Calculated properties

When InGaNAs [R3m] is calculated with GGA-PBE, the unit cell volume (hexagonal axes, 24 atoms) is 473.3 Å³.
We ran r2SCAN+U on Co2O(PO4) [P-1] and found that its unit cell volume (32 atoms) is 330.6 Å³.
When Sc2CuGa3 [Pmm2] is calculated with BEEF-vdW, the unit cell volume (6 atoms) is 105.0 Å³.
When AuZn2Ga intermetallic [P4/mmm] is calculated with GGA-PBEsol, the unit cell volume (4 atoms) is 62.38 Å³.
We ran DFT-LDA on Cd2SnGeP4 [I-4] and found that its unit cell volume (16 atoms) is 371.1 Å³.
When MoSnS2Te2 [P-3m1] is calculated with rev-vdW-DF2, the unit cell volume is 139.3 Å³ and the number of formula units Z is 1.
When ZrTi2Mo intermetallic [P4/mmm] is calculated with PET-MAD-S 1.6 (machine-learned potential), the unit cell volume is 73.00 Å³ and the number of atoms in the cell is 4.
When PZT 50/50 [Amm2] is calculated with GGA-PBEsol, the unit cell volume (20 atoms) is 270.9 Å³.
We ran PET-OMat-S (machine-learned potential) on CaSiO3 [R-3c] and found that its unit cell volume (hexagonal axes, 30 atoms) is 426.3 Å³.
We ran r2SCAN+rVV10 on yttrium monocarbide [Pccn] and found that its unit cell volume is 1359 Å³, its number of formula units Z is 40 and its volume per atom is 16.99 Å³.
When TiPdAl intermetallic [P6_3/mmc] is calculated with DFT-LDA, the unit cell volume (Z = 2) is 87.31 Å³.
We ran GGA-PBE on DyZrV2Ga2 intermetallic [Amm2] and found that its unit cell volume is 435.4 Å³ and its number of atoms in the cell is 24.
When magnesium cadmium telluride (MgCd5Te6) [P3m1] is calculated with PET-OMAD-S+D3(BJ) (machine-learned potential), the unit cell volume is 393.8 Å³ and the number of atoms in the cell is 12.
We ran r²SCAN on Ti4Ag4C3 [R-3m] and found that its unit cell volume (hexagonal axes, Z = 3) is 453.8 Å³.
We ran r²SCAN on Pb2Ge8Se3STe6 [Cm] and found that its unit cell volume is 1097 Å³ and its number of atoms in the cell is 40.
We ran DFT-LDA on LaRuZnB2 [I-4m2] and found that its unit cell volume is 142.8 Å³ and its number of formula units Z is 2.
When magnesium mercury chloride (MgHg2Cl6) [C2/m] is calculated with r2SCAN+D3(BJ), the unit cell volume is 443.7 Å³ and the number of atoms in the cell is 18.
We ran r2SCAN+U on manganese titanium oxide (MnTi3O6) [C2/c] and found that its unit cell volume (80 atoms) is 884.0 Å³.
When tungsten(VI) oxide [Pnma] is calculated with HSE06+D3, the unit cell volume (Z = 4) is 200.2 Å³ and the volume per atom is 12.51 Å³.
We ran r2SCAN+rVV10 on TlGaBr4 [P21/c] and found that its unit cell volume is 1565 Å³ and its number of formula units Z is 8.
When Mn4Fe2Ga3 [I4/mmm] is calculated with r²SCAN, the unit cell volume (18 atoms) is 244.8 Å³.
We ran PET-MAD-S 1.6 (machine-learned potential) on cubic sodium bismuthide and found that its unit cell volume (16 atoms) is 437.9 Å³.
We ran r²SCAN on Cr2W intermetallic [Fmmm] and found that its unit cell volume is 155.5 Å³, its number of formula units Z is 4 and its volume per atom is 12.96 Å³.
We ran r²SCAN on ordered SrMg0.5Zn3.5 [P-4m2] and found that its unit cell volume is 209.1 Å³, its number of atoms in the cell is 10 and its volume per atom is 20.91 Å³.